First-principles data

When YMgPd2 (Fm-3m, No. 225) is calculated with phonons alone in PBEsol, at 300 K, the electron mean free path λ (300 K) is 7.0 nm.